Calculated properties

rock-salt titanium mononitride in Fm-3m, #225 by r2SCAN+rVV10 -> length of lattice vector a 4.225 Å [observed: a = 4.23 Å]
PrMnB4 in Pbam, #55 by r²SCAN -> ⟨q_Bader⟩(Pr) 1.60 e, ⟨q_Bader⟩(Mn) 0.74 e, ⟨q_Bader⟩(B) -0.59 e
Cu2InSnSe4 in I-42m, #121 by r2SCAN+rVV10 -> electric field gradient V_zz at Cu -0.48 ×10²¹ V/m², Cu-site field-gradient asymmetry parameter 0.00, Cu quadrupolar coupling constant C_Q (absolute value) 2.54 MHz, frequency of the uppermost Cu NQR line 1.27 MHz, electric field gradient V_zz at In -3.10 ×10²¹ V/m², In-site field-gradient asymmetry parameter 0.00
Ba3MgPu2O9 in P-3m1, #164 by r²SCAN -> electron DOS effective mass 25 m_e, conduction band effective density of states N_c at 300 K 3e+21 cm⁻³, separation between the lowest conduction band and the next one of the same spin 0.00 eV, hole effective mass 11 m_e, valence-band density-of-states effective mass 11 m_e, effective density of states in the valence band at 300 K 9.5e+20 cm⁻³
HgCd2Se2S in Cmc2_1, #36 by r2SCAN+rVV10 -> shear modulus G 13.9 GPa, elastic modulus 38.4 GPa, Poisson's coefficient ν 0.39, density ρ 6.21 g/cm^3, bulk modulus −V(∂P/∂V) 56.2 GPa, universal anisotropy index A^U 0.24
Fe2Ni12AlGa in I4/mmm by GGA-PBEsol -> volume 10.8 A^3/atom
Ni6In5Sn in R32, +2.25% shear strain between [0001] and [1-100] by r²SCAN -> lowest optical phonon frequency at Γ (imaginary shown as negative) 65.06 cm-1
Ca4PtO6 in R-3c, #167 by r²SCAN -> c_V(298 K) 0.492 kJ/(kg K)
Ag2CdCl4 in C2/m by GGA-PBEsol -> avg. NN distance at the Ag site (7 neighbors) 2.980 Å
Ca2CuFeO3S(100) surface in P4/nmm, #129, d_slab = 7.5 Å by HSE06 -> magnetic moment per atom 0.62 μB per atom
AgSO4 (silver(II) sulfate) in Pnma, #62 by HSE06 -> calculated smallest valence-to-conduction band separation at the same k-point 1.81 eV
RbBiSe2 in R-3m, #166 by GGA-PBEsol -> lowest optical phonon frequency at Γ (imaginary shown as negative) 56.39 cm-1, average electronic part of the relative permittivity 9.267, direction-averaged n(0) 3.044
La4CoSnBi in Cmcm, (110) surface, ending in half a plane of Co over Sn by r²SCAN -> work function φ 3.37 eV
V2W3Mo4 in P-3m1, #164 by r²SCAN -> (ρλ)_max (worst transport axis) 9.21 ×10⁻¹⁶ Ω m²
ZnGaAlTe3Se in P1, #1 by HSE06 + spin-orbit coupling -> σ/τ in the direction of maximum conductivity at zero doping and T = 900 K 3.7e-05 ×10¹⁸ per Ω m s, σ_2/τ (undoped, 900 K) 3.4e-05 ×10¹⁸ per Ω m s, smallest eigenvalue of the σ/τ tensor at zero doping and 900 K 1.7e-05 ×10¹⁸ per Ω m s
Rb3NbO4 in I4/mmm by r²SCAN (remark: doubtful) -> directional harmonic mean hole mass ⟨1/m_h*⟩⁻¹ 0.521 m_e
Ca3Pd7Ge4 in C2/m, #12 by r²SCAN -> CIE L* 79, CIELAB red-green coordinate a* -1, color parameter b* 5, C* value in CIELAB color space 5
FeGe2O4 in Imma by r2SCAN+U -> shortest Ge–O bond length 1.85 Å, shortest Fe–O bond length 2.03 Å
As in place of Si at the interface of SiO2 on Si(110), abrupt model, 1.59×10¹⁴ per cm² by HSE06 (remark: a nearly equal site gives another shift; energies inside the oxide are probably several eV too high; an idealized interface; this method failed its lab check) -> E(Si site, interior of Si) − E(main interface site) -0.03 eV, solute energy relative to the main interface site (Si site, second atomic layer on the Si side) 0.00 eV, site energy when replacing silicon in the interior of SiO2, with the main interface site taken as zero 6.16 eV
YCu3Ga4 in P4/mmm by r²SCAN -> CIE L* 80, CIELAB red-green coordinate a* 1, color parameter b* -2, C* value in CIELAB color space 3
Cmce P(010)/I4/mmm Ba2ZnN2(110) by r2SCAN+rVV10 with HSE06 band edges -> valence band step from Ba2ZnN2 to P 0.447 eV, conduction band step from Ba2ZnN2 to P -0.344 eV
Ga2Al2Sb2O9 in Pbam, #55 by r²SCAN -> ω_LO,max 905 cm-1
Ni2Pt6Ge in C2/m by r²SCAN -> volume 14.3 A^3/atom
Mg2AgGa2 in C2/m, #12 by r²SCAN -> ⟨q_Bader⟩(Mg) 1.55 e, ⟨q_Bader⟩(Ag) -0.98 e, ⟨q_Bader⟩(Ga) -1.06 e
LaAu2B2C in I4/mmm by HSE06 -> lowest optical phonon frequency at Γ (imaginary shown as negative) 46.48 cm-1
amorphous Si85B15 oxynitride with 50% N by r2SCAN+rVV10 (remark: a learned potential made the glass) -> mean Born effective charge of boron 2.06 e, mean Born effective charge of nitrogen -2.17 e, mean Born effective charge of oxygen -1.83 e, mean Born effective charge of silicon 3.25 e
WMoF6(01-12) surface in R-3, #148, terminated by half a layer of F, with 2 F and WMo beneath by r2SCAN+U -> avg. surface energy γ_s 0.83 J m-2, filled surface-state level above E_v 0.19 eV, energy separation of unfilled surface states below the conduction-band bottom 2.09 eV, mean tensile surface stress averaged over in-plane directions 0.5 N/m
ZrSe3 in Cmcm by r2SCAN + spin-orbit coupling (remark: The undoped crystal's own electrons and holes change the coefficient by 10 μV/K or more up to 10¹⁹ per cm³ at 600 K and up to 10²⁰ at 900 K, and the second set's often at heavier doping and lower temperature too. Those values, of which some even have their sign reversed, hang on the gap, and on giving electrons and holes the same relaxation time. r2SCAN usually makes a gap too narrow) -> intrinsic c-axis conductivity per unit relaxation time (σ_c/τ) at T = 300 K 0.00017 ×10¹⁸ per Ω m s, intrinsic c-axis conductivity per unit relaxation time (σ_c/τ) at T = 600 K 0.070 ×10¹⁸ per Ω m s, intrinsic c-axis conductivity per unit relaxation time (σ_c/τ) at T = 900 K 0.63 ×10¹⁸ per Ω m s
CsNaAgF6 in C2, #5 by r²SCAN -> effective mass of holes at an angle of 18° to [10−1] 15 m_e, effective hole mass parallel to b 34 m_e
Ca4Ta6O19 in I23, #197, electron carriers by HSE06 + spin-orbit coupling -> 600 K Seebeck coefficient when doped to 1e+18 carriers per cubic centimeter -528 μV K⁻¹, 600 K Seebeck coefficient when doped to 1e+19 carriers per cubic centimeter -332 μV K⁻¹, 600 K Seebeck coefficient when doped to 1e+20 carriers per cubic centimeter -151 μV K⁻¹, 600 K Seebeck coefficient when doped to 1e+21 carriers per cubic centimeter -42 μV K⁻¹
I41/amd Sn(101) on P63/mmc ScAl3C3(0001) by r2SCAN+rVV10 (remark: this method failed a lab check: work of separation) -> work of separation (WoS) 1.75 J m-2
Sc2MgAu6 in C2/m, #12 by r²SCAN -> small-sphere absorption in water over the 400–700 nm range 17 μm²/μm³, small-sphere absorption in water over the 700–1350 nm range 7.9 μm²/μm³